First-principles data

With DFT-r2SCAN, we obtain for yttrium scandium phosphide (YScP2) (R-3m) a principal EFG component V_zz at the Y site of 0.19 ×10²¹ V/m², an yttrium electric field gradient (EFG) asymmetry parameter of 0.00, a principal EFG component V_zz at the Sc site of -0.03 ×10²¹ V/m², a principal EFG component V_zz at the P site of 0.06 ×10²¹ V/m² and a phosphorus electric field gradient (EFG) asymmetry parameter of 0.00.

Calculations on manganese chromium tin oxide (MnCrSnO6) (P42nm) with r2SCAN+U yield a B_0 of 233 GPa.

With band alignment in G0W0 (on r2SCAN's bands), we obtain for the (20-1) surface of Y2Cl3 (C2/m) a surface G₀W₀ ionisation potential (IP) of 4.33 eV and a G0W0 electron affinity of the most stable surface of 2.82 eV.

Calculations on TiNi3 on ZnTe(001) with r2SCAN with HSE06 band edges (remark: this method failed its lab check) yield an n-SBH of 1.32 eV and a p-SBH of 0.63 eV.